r2SCAN meta-GGA run on CaScPd6 (space group P4/mmm) finished: ΔE_hull = 25 meV atom⁻¹, crystal binding energy relative to isolated atoms = 4.53 eV per atom, D(E_F) = 0.73 per eV per atom, unrenormalized Sommerfeld coefficient γ_0 = 13.76 mJ/(mol K²), theoretical density = 9.15 g/cm3
r2SCAN meta-GGA run on Sc4PtGa3 (space group Pmm2) finished: ΔE_hull = 20 meV atom⁻¹, crystal binding energy relative to isolated atoms = 4.63 eV per atom, D(E_F) = 0.57 per eV per atom, unrenormalized Sommerfeld coefficient γ_0 = 10.72 mJ/(mol K²), theoretical density = 6.28 g/cm3, SOC-corrected formation energy = -0.837 eV per atom
r2SCAN meta-GGA run on Fe5Rh4Pt (space group P4/mmm) finished: ΔE_hull = 31 meV atom⁻¹, crystal binding energy relative to isolated atoms = 5.30 eV per atom, D(E_F) = 0.77 per eV per atom, unrenormalized Sommerfeld coefficient γ_0 = 18.2 mJ/(mol K²), theoretical density = 10.87 g/cm3, SOC-corrected formation energy = -0.220 eV per atom
r2SCAN meta-GGA run on V3MoFe2 (space group Cmmm) finished: ΔE_hull = 46 meV atom⁻¹, crystal binding energy relative to isolated atoms = 4.90 eV per atom, D(E_F) = 0.70 per eV per atom, unrenormalized Sommerfeld coefficient γ_0 = 9.84 mJ/(mol K²), theoretical density = 7.53 g/cm3
r2SCAN meta-GGA run on ThZn2 (space group P6/mmm) finished: ΔE_hull = 22 meV atom⁻¹, crystal binding energy relative to isolated atoms = 3.26 eV per atom, D(E_F) = 1.08 per eV per atom, unrenormalized Sommerfeld coefficient γ_0 = 7.62 mJ/(mol K²), theoretical density = 9.37 g/cm3, SOC-corrected formation energy = -0.312 eV per atom
r²SCAN+rVV10 run on Pd2InTe3 (space group P-3m1) finished: ΔE_hull = 8 meV atom⁻¹, crystal binding energy relative to isolated atoms = 3.59 eV per atom, D(E_F) = 0.39 per eV per atom, unrenormalized Sommerfeld coefficient γ_0 = 5.46 mJ/(mol K²), theoretical density = 8.02 g/cm3, SOC-corrected formation energy = -0.404 eV per atom
r2SCAN meta-GGA run on LaYAuZn (space group P4mm) finished: ΔE_hull = 29 meV atom⁻¹, crystal binding energy relative to isolated atoms = 3.85 eV per atom, D(E_F) = 0.59 per eV per atom, unrenormalized Sommerfeld coefficient γ_0 = 5.60 mJ/(mol K²), theoretical density = 8.25 g/cm3, SOC-corrected formation energy = -0.630 eV per atom
r2SCAN meta-GGA run on LaSc2Ag (space group P4/mmm) finished: ΔE_hull = 60 meV atom⁻¹, crystal binding energy relative to isolated atoms = 3.80 eV per atom, D(E_F) = 1.01 per eV per atom, unrenormalized Sommerfeld coefficient γ_0 = 9.48 mJ/(mol K²), theoretical density = 5.53 g/cm3
r²SCAN+rVV10 run on Ba7ZnBi2O2 (space group I4/mmm) finished: ΔE_hull = 37 meV atom⁻¹, crystal binding energy relative to isolated atoms = 3.82 eV per atom, D(E_F) = 0.18 per eV per atom, unrenormalized Sommerfeld coefficient γ_0 = 5.2 mJ/(mol K²), theoretical density = 5.89 g/cm3, SOC-corrected formation energy = -1.472 eV per atom
r2SCAN meta-GGA run on La3Ni2Ge7 (space group Cmmm) finished: ΔE_hull = 49 meV atom⁻¹, crystal binding energy relative to isolated atoms = 4.70 eV per atom, D(E_F) = 0.34 per eV per atom, unrenormalized Sommerfeld coefficient γ_0 = 9.6 mJ/(mol K²), theoretical density = 7.17 g/cm3
r2SCAN meta-GGA run on MnTa3S6 (space group P6322) finished: ΔE_hull = 0.0 meV atom⁻¹, crystal binding energy relative to isolated atoms = 5.76 eV per atom, D(E_F) = 0.27 per eV per atom, unrenormalized Sommerfeld coefficient γ_0 = 6.5 mJ/(mol K²), theoretical density = 7.16 g/cm3, SOC-corrected formation energy = -1.270 eV per atom
r2SCAN meta-GGA run on FeRh5Ir6 (space group Immm) finished: ΔE_hull = 25 meV atom⁻¹, crystal binding energy relative to isolated atoms = 6.26 eV per atom, D(E_F) = 1.03 per eV per atom, unrenormalized Sommerfeld coefficient γ_0 = 29.2 mJ/(mol K²), theoretical density = 17.22 g/cm3, SOC-corrected formation energy = -0.050 eV per atom
r2SCAN meta-GGA run on SrPtGeSi (space group Cmcm) finished: ΔE_hull = 0.0 meV atom⁻¹, crystal binding energy relative to isolated atoms = 4.87 eV per atom, D(E_F) = 0.39 per eV per atom, unrenormalized Sommerfeld coefficient γ_0 = 3.72 mJ/(mol K²), theoretical density = 7.68 g/cm3, SOC-corrected formation energy = -0.858 eV per atom
r2SCAN meta-GGA run on Ti3RuS6 (space group R-3) finished: ΔE_hull = 0.0 meV atom⁻¹, crystal binding energy relative to isolated atoms = 5.20 eV per atom, D(E_F) = 0.52 per eV per atom, unrenormalized Sommerfeld coefficient γ_0 = 12.3 mJ/(mol K²), theoretical density = 4.25 g/cm3
r²SCAN+rVV10 run on Y4RhTeSe2 (space group P2/m) finished: ΔE_hull = 83 meV atom⁻¹, crystal binding energy relative to isolated atoms = 5.46 eV per atom, D(E_F) = 0.65 per eV per atom, unrenormalized Sommerfeld coefficient γ_0 = 12.24 mJ/(mol K²), theoretical density = 6.10 g/cm3, SOC-corrected formation energy = -1.572 eV per atom
r2SCAN meta-GGA run on SrMnNiGe2 (space group I-4m2) finished: ΔE_hull = 39 meV atom⁻¹, crystal binding energy relative to isolated atoms = 3.97 eV per atom, D(E_F) = 0.44 per eV per atom, unrenormalized Sommerfeld coefficient γ_0 = 5.15 mJ/(mol K²), theoretical density = 6.13 g/cm3
r2SCAN meta-GGA run on Hf2ZrPd3 (space group Cmmm) finished: ΔE_hull = 81 meV atom⁻¹, crystal binding energy relative to isolated atoms = 5.72 eV per atom, D(E_F) = 0.88 per eV per atom, unrenormalized Sommerfeld coefficient γ_0 = 12.42 mJ/(mol K²), theoretical density = 11.58 g/cm3, SOC-corrected formation energy = -0.604 eV per atom
r2SCAN meta-GGA run on Mg4RhPt3 (space group P4/mmm) finished: ΔE_hull = 24 meV atom⁻¹, crystal binding energy relative to isolated atoms = 4.47 eV per atom, D(E_F) = 0.28 per eV per atom, unrenormalized Sommerfeld coefficient γ_0 = 5.36 mJ/(mol K²), theoretical density = 10.73 g/cm3, SOC-corrected formation energy = -0.772 eV per atom
r2SCAN meta-GGA run on LaFe2SiB (space group I4mm) finished: ΔE_hull = 168 meV atom⁻¹, crystal binding energy relative to isolated atoms = 5.13 eV per atom, D(E_F) = 0.53 per eV per atom, unrenormalized Sommerfeld coefficient γ_0 = 6.25 mJ/(mol K²), theoretical density = 6.19 g/cm3
r²SCAN+U run on SrNi3Rh4O12 (space group Im-3) finished: ΔE_hull = 87 meV atom⁻¹, D(E_F) = 0.36 per eV per atom, unrenormalized Sommerfeld coefficient γ_0 = 17.2 mJ/(mol K²), theoretical density = 6.93 g/cm3
r2SCAN meta-GGA run on Sr2AuGa2 (space group C2/m) finished: ΔE_hull = 82 meV atom⁻¹, crystal binding energy relative to isolated atoms = 3.15 eV per atom, D(E_F) = 0.53 per eV per atom, unrenormalized Sommerfeld coefficient γ_0 = 6.25 mJ/(mol K²), theoretical density = 6.15 g/cm3, SOC-corrected formation energy = -0.615 eV per atom
r2SCAN meta-GGA run on Mg2ZnSn2 (space group Ibam) finished: ΔE_hull = 135 meV atom⁻¹, crystal binding energy relative to isolated atoms = 2.31 eV per atom, D(E_F) = 0.36 per eV per atom, unrenormalized Sommerfeld coefficient γ_0 = 4.20 mJ/(mol K²), theoretical density = 5.10 g/cm3, SOC-corrected formation energy = -0.032 eV per atom
r2SCAN meta-GGA run on Fe5RuIr6 (space group Immm) finished: ΔE_hull = 57 meV atom⁻¹, crystal binding energy relative to isolated atoms = 6.15 eV per atom, D(E_F) = 0.65 per eV per atom, unrenormalized Sommerfeld coefficient γ_0 = 18.5 mJ/(mol K²), theoretical density = 15.81 g/cm3, SOC-corrected formation energy = -0.119 eV per atom
r²SCAN+rVV10 run on Ba6IrBi2 (space group P21/c) finished: ΔE_hull = 57 meV atom⁻¹, crystal binding energy relative to isolated atoms = 3.61 eV per atom, D(E_F) = 0.24 per eV per atom, unrenormalized Sommerfeld coefficient γ_0 = 5.13 mJ/(mol K²), theoretical density = 5.87 g/cm3, SOC-corrected formation energy = -0.698 eV per atom
r2SCAN meta-GGA run on YNbAl (space group P4/nmm) finished: ΔE_hull = 74 meV atom⁻¹, crystal binding energy relative to isolated atoms = 4.98 eV per atom, D(E_F) = 0.56 per eV per atom, unrenormalized Sommerfeld coefficient γ_0 = 3.96 mJ/(mol K²), theoretical density = 5.08 g/cm3
r2SCAN meta-GGA run on Sc4SiC2S (space group P-6m2) finished: ΔE_hull = 71 meV atom⁻¹, crystal binding energy relative to isolated atoms = 5.94 eV per atom, D(E_F) = 0.09 per eV per atom, unrenormalized Sommerfeld coefficient γ_0 = 1.60 mJ/(mol K²), theoretical density = 3.43 g/cm3
r2SCAN meta-GGA run on LaCu2Zn (space group R-3m) finished: ΔE_hull = 19 meV atom⁻¹, crystal binding energy relative to isolated atoms = 3.53 eV per atom, D(E_F) = 0.62 per eV per atom, unrenormalized Sommerfeld coefficient γ_0 = 5.88 mJ/(mol K²), theoretical density = 7.13 g/cm3
r2SCAN meta-GGA run on PdAgAu6 (space group P4/mmm) finished: ΔE_hull = 0.0 meV atom⁻¹, crystal binding energy relative to isolated atoms = 3.52 eV per atom, D(E_F) = 0.27 per eV per atom, unrenormalized Sommerfeld coefficient γ_0 = 5.12 mJ/(mol K²), theoretical density = 16.92 g/cm3, SOC-corrected formation energy = -0.080 eV per atom
r²SCAN+rVV10 run on ordered LaSb0.8As0.2 (space group I4/mmm) finished: ΔE_hull = 21 meV atom⁻¹, crystal binding energy relative to isolated atoms = 5.10 eV per atom, D(E_F) = 0.07 per eV per atom, unrenormalized Sommerfeld coefficient γ_0 = 0.32 mJ/(mol K²), theoretical density = 6.18 g/cm3, SOC-corrected formation energy = -1.567 eV per atom
r2SCAN meta-GGA run on Pt2Ag3Zn4 (space group C2/m) finished: ΔE_hull = 63 meV atom⁻¹, crystal binding energy relative to isolated atoms = 3.15 eV per atom, D(E_F) = 0.24 per eV per atom, unrenormalized Sommerfeld coefficient γ_0 = 5.04 mJ/(mol K²), theoretical density = 11.93 g/cm3, SOC-corrected formation energy = -0.261 eV per atom
r2SCAN meta-GGA run on HfCuAl5 (space group P4/mmm) finished: ΔE_hull = 90 meV atom⁻¹, crystal binding energy relative to isolated atoms = 4.28 eV per atom, D(E_F) = 0.45 per eV per atom, unrenormalized Sommerfeld coefficient γ_0 = 7.35 mJ/(mol K²), theoretical density = 5.45 g/cm3, SOC-corrected formation energy = -0.250 eV per atom
r2SCAN meta-GGA run on Sc6Mg2Co (space group Amm2) finished: ΔE_hull = 88 meV atom⁻¹, crystal binding energy relative to isolated atoms = 3.61 eV per atom, D(E_F) = 0.86 per eV per atom, unrenormalized Sommerfeld coefficient γ_0 = 18.18 mJ/(mol K²), theoretical density = 3.04 g/cm3